{"compound": "MgAl2GeN4", "space_group": "I-42m", "system": "(110) surface", "method": "G₀W₀@r2SCAN, with the vacuum from r2SCAN", "remark": "from the mean of two faces 0.8 eV apart", "G0W0 electron affinity of the most stable surface [eV]": 1.99, "E_vac − E_VBM (G0W0, lowest-energy surface) [eV]": 7.37}